formula	symmetry	case	theory	result
K2IrF6(0001) slab	#164	K-terminated, with 3 F beneath	r²SCAN	local magnetic moment of the topmost Ir atoms 0.52 μB
BaAl2S4	#66	-	r2SCAN+rVV10	first-neighbor distance r(Al–S) 2.24 Å; first-neighbor distance r(Ba–S) 3.25 Å
BaMnO3	#186	-	revPBE+D3	calculated bandgap energy 1.90 eV
Rh2Ge	#225	-	r²SCAN	lightness in the CIE L*a*b* color space 76; colour parameter a* 4; color parameter b* 7; chroma (C*ab) 8
C18H4Cl4N4S4	#2	-	r2SCAN+rVV10	mean net atomic charge of C from Bader analysis 0.23 e; mean net atomic charge of H from Bader analysis 0.13 e; mean net atomic charge of N from Bader analysis -1.26 e; mean net atomic charge of S from Bader analysis 0.31 e; mean net atomic charge of Cl from Bader analysis -0.21 e
PbTi2RuO6	#225	at p = 8 GPa	GGA-PBEsol	average DOS within approximately ±0.2 eV of the Fermi level 0.366 states/eV per atom; near-EF spin polarization -100 %; maximum spin magnetic moment on a single atom 3.165 μB
Mg2Co3O8	#186	T/K = 300	r2SCAN+U	median heat-carrier speed in the most thermally conductive direction 3.7 km/s; τ_median of heat carriers along the axis of largest κ 15 ps
double perovskite Sr2DyRuO6	-	T/K = 300	r²SCAN	lattice thermal conductivity along the a axis within a single 100 nm grain 2.3 W/(m K); intragrain lattice thermal conductivity along b for a grain size of 100 nm 2.3 W/(m K); intragranular κ_lat along the c axis (grain size 100 nm) 2.4 W/(m K)
SrAl2Se2S2	#66	-	GW (G0W0 from r2SCAN)	calculated minimum direct energy gap 5.18 eV; Z(VBM) 0.79; quasiparticle renormalization factor Z at the CBM 0.83; calculated band-gap energy (incl. SOC) 5.12 eV; calculated lowest direct bandgap including spin-orbit interaction 5.14 eV
HfMoGe	#62	uniaxial strain ∥ [010]: +0.5%	SevenNet-l3i5 (machine-learned potential)	lowest optical phonon frequency at Γ (imaginary shown as negative) 68.77 cm⁻¹
Gd2MnCrO6	#14	-	r2SCAN+U	energy above the convex hull 23 meV atom⁻¹; theoretical density 7.54 g/cm3
Ra2Nb2O7	#36	-	r²SCAN	mean net atomic charge of Ra from Bader analysis 1.67 e; mean net atomic charge of Nb from Bader analysis 2.76 e; mean net atomic charge of O from Bader analysis -1.27 e
YScS3	#62	-	r²SCAN	r.m.s. amplitude of vibration of yttrium parallel to the a axis at 298 K 0.113 Å; square root of the b-axis mean-square displacement of Y at 298 K 0.074 Å; rms displacement of Y along c at 298 K 0.085 Å; r.m.s. amplitude of vibration of scandium parallel to the a axis at 298 K 0.117 Å; square root of the b-axis mean-square displacement of Sc at 298 K 0.078 Å; rms displacement of Sc along c at 298 K 0.083 Å
InGa2Al3P6	#5	-	N12-SX	calculated lowest direct bandgap 2.610 eV
Ba4RhSbO8	#65	-	HSE06 + SOC	Seebeck coefficient Sa of the undoped material at 900 K -848 μV K⁻¹; b-axis Seebeck coefficient αb (undoped, T = 900 K) 980 μV K⁻¹; intrinsic Seebeck coefficient along the c axis at 900 K -913 μV K⁻¹
SrZrTeO6	#149	-	r²SCAN	bulk elastic modulus 95 GPa